Q: What does the learned potential PET-OMATPES, at its own relaxed structure and not DFT's give for ZrCrB4 (space group Cmmm)?
A: The volume in a learned potential, at its own relaxed structure is 9.02 Å³ per atom, the formation energy in a learned potential, at its own relaxed structures is -0.750 eV per atom and the energy above rivals in a learned potential, at its own relaxed structures is -5 meV per atom.

Q: What does the learned potential PET-MAD, at its own relaxed structure and not DFT's give for hexagonal BeReB₄ (space group P-6m2)?
A: The volume in a learned potential, at its own relaxed structure is 8.03 Å³ per atom, the formation energy in a learned potential, at its own relaxed structures is -0.160 eV per atom and the energy above rivals in a learned potential, at its own relaxed structures is 121 meV per atom.

Q: What does the learned potential PET-MAD, at its own relaxed structure and not DFT's give for tetragonal Ga₂MoMg (space group I4/mmm)?
A: The volume in a learned potential, at its own relaxed structure is 15.27 Å³ per atom, the formation energy in a learned potential, at its own relaxed structures is -0.106 eV per atom and the energy above rivals in a learned potential, at its own relaxed structures is 94 meV per atom.

Task: estimate the the learned potential PET-OMATPES, at its own relaxed structure and not DFT's result for orthorhombic VNbO₂F₄ (space group Imm2).
Answer: volume in a learned potential, at its own relaxed structure 15.11 Å³ per atom, formation energy in a learned potential, at its own relaxed structures -3.060 eV per atom and energy above rivals in a learned potential, at its own relaxed structures 9 meV per atom

Task: estimate the the learned potential PET-MAD, at its own relaxed structure and not DFT's result for triclinic ThTl₆I₁₀ (space group P-1).
Answer: volume in a learned potential, at its own relaxed structure 48.96 Å³ per atom, formation energy in a learned potential, at its own relaxed structures -0.950 eV per atom and energy above rivals in a learned potential, at its own relaxed structures 35 meV per atom

Task: estimate the the learned potential PET-OMATPES, at its own relaxed structure and not DFT's result for cubic CrPdRbF₆ (space group F-43m).
Answer: volume in a learned potential, at its own relaxed structure 15.25 Å³ per atom, formation energy in a learned potential, at its own relaxed structures -2.549 eV per atom and energy above rivals in a learned potential, at its own relaxed structures 44 meV per atom

Q: What does the learned potential PET-MAD, at its own relaxed structure and not DFT's give for tetragonal In₄Au₃La (space group P4/mmm)?
A: The volume in a learned potential, at its own relaxed structure is 23.77 Å³ per atom, the formation energy in a learned potential, at its own relaxed structures is -0.526 eV per atom and the energy above rivals in a learned potential, at its own relaxed structures is 9 meV per atom.

Task: estimate the the learned potential PET-OMATPES, at its own relaxed structure and not DFT's result for Ba2Mn2O5 (space group Cmcm).
Answer: volume in a learned potential, at its own relaxed structure 14.70 Å³ per atom, formation energy in a learned potential, at its own relaxed structures -2.569 eV per atom and energy above rivals in a learned potential, at its own relaxed structures 28 meV per atom

Q: What does the learned potential PET-MAD, at its own relaxed structure and not DFT's give for hexagonal Rh₃Ta₃Si₂B (space group P-62m)?
A: The volume in a learned potential, at its own relaxed structure is 13.75 Å³ per atom, the formation energy in a learned potential, at its own relaxed structures is -0.676 eV per atom and the energy above rivals in a learned potential, at its own relaxed structures is 177 meV per atom.

Q: What does the learned potential PET-MAD, at its own relaxed structure and not DFT's give for RbKAu2 (space group R-3m)?
A: The volume in a learned potential, at its own relaxed structure is 38.48 Å³ per atom, the formation energy in a learned potential, at its own relaxed structures is -0.208 eV per atom and the energy above rivals in a learned potential, at its own relaxed structures is 121 meV per atom.